MnAlIn (space group Imma, No. 74) | HSE03 (remark: not the ground state) | unit cell volume 253.5 Å³ | number of atoms in the cell 12
Sc₄CSeS₂ (space group I4/mmm, No. 139) | PBEsol | unit cell volume 266.6 Å³ | number of atoms in the cell 16
HfSi₃O₈ (space group Immm, No. 71) | SevenNet-l3i5 (machine-learned potential) | unit cell volume 221.1 Å³ | number of formula units Z 2
Y₂SiO₅ (space group C2/c, No. 15) | HSE06 | unit-cell volume (Z = 12) 1360 Å³ | volume per atom 14.17 Å³
ZrWS₂Te₂ (space group P3m1, No. 156) | vdW-DF2 | unit cell volume (6 atoms) 161.9 Å³
Cs₂NaLiTe₂ (space group P4̄m2, No. 115) | WC | unit cell volume 221.4 Å³ | number of formula units Z 1
Ga4Al2NAs5 (space group P3m1) | GFN1-xTB (tight binding) | volume of the unit cell 256.1 Å³ | number of atoms in the cell 12
perovskite KZnF₃ (space group Pm3̄m, No. 221) | rSCAN | cell volume (5 atoms) 65.75 Å³
Na₄Ni₃ZnF₁₂ (space group Im3̄m, No. 229) | PBE+U | volume of the conventional unit cell 512.8 Å³ | number of formula units Z 2
La₂SeSCl₂ (space group Pmn2₁, No. 31) | HSE06 | unit cell volume 294.1 Å³ | number of atoms in the cell 12
TiNi (space group P6̄m2, No. 187) | EAM (force field) | unit-cell volume (Z = 1) 28.99 Å³ | volume per atom 14.50 Å³
Ga₃B₅N₆Sb₂ (space group Pm, No. 6) | r2SCAN+rVV10 | cell volume 213.7 Å³ | number of atoms in the cell 16
Co3TeO8 (space group P63mc) | r2SCAN+U | unit cell volume (Z = 2) 245.0 Å³ | volume per atom 10.21 Å³
Gd₂Ni₂O₅ (space group Ima2, No. 46) | r2SCAN+U | unit cell volume 448.2 Å³ | number of formula units Z 4
LaZrNi₂ (space group Amm2, No. 38) | HSE06 | unit-cell volume (Z = 2) 154.6 Å³ | volume per atom 19.33 Å³
Fr₂CuAgO₄ (space group Amm2, No. 38) | PBEsol | conventional cell volume (Z = 2) 377.5 Å³
ordered Hf₀.₅Ti₀.₅O₂ (space group P2₁2₁2, No. 18) | PBEsol | conventional cell volume (12 atoms) 133.2 Å³ | volume per atom 11.10 Å³
Mg₄CrRhV₆O₁₆ (space group R3̄m, No. 166) | r2SCAN | unit-cell volume (hexagonal axes, 84 atoms) 891.2 Å³ | volume per atom 10.61 Å³
chalcopyrite MgGeSb₂ | r2SCAN+D3(BJ)-ATM | unit cell volume (Z = 4) 496.1 Å³
Li3AgF5 (space group R-3c) | r2SCAN | unit cell volume (hexagonal axes, 54 atoms) 564.8 Å³ | volume per atom 10.46 Å³
Pb2SnTiO6 (space group Pmm2) | PBEsol | conventional cell volume (10 atoms) 131.5 Å³
FeSi₂ (space group C2/m, No. 12) | TM | unit-cell volume 142.1 Å³ | number of atoms in the cell 12 | volume per atom 11.85 Å³
Pd3Pt3NiSn (space group Amm2) | SevenNet-l3i5 (machine-learned potential) | unit cell volume 249.8 Å³ | number of formula units Z 2
TmNiSn4 (space group Cmmm) | PBE | volume of the unit cell (Z = 4) 559.4 Å³
GeSi₂ (space group Imma, No. 74) | PBEsol | unit cell volume (12 atoms) 251.8 Å³
Zn₂Hg₂Se₃Te (space group P3m1, No. 156) | r2SCAN+rVV10 | conventional cell volume (8 atoms) 216.3 Å³
MnGa₂Si₃ (space group P4̄m2, No. 115) | r2SCAN | volume of the conventional unit cell 1372 Å³ | number of formula units Z 13
MgLaIrGe2 (space group I-4m2) | r2SCAN | unit cell volume 196.7 Å³ | number of formula units Z 2
B20 RuGe | r2SCAN | conventional cell volume 114.4 Å³ | number of atoms in the cell 8
Zr₃Pd₄Ge₄ (space group Immm, No. 71) | r2SCAN | unit cell volume (22 atoms) 374.7 Å³ | volume per atom 17.03 Å³
TaO(PO₄) (space group Imm2, No. 44) | HSE06 | unit cell volume 164.9 Å³ | number of atoms in the cell 14
hexagonal LiO | PET-OMat-S (machine-learned potential) | conventional cell volume (8 atoms) 66.05 Å³ | volume per atom 8.256 Å³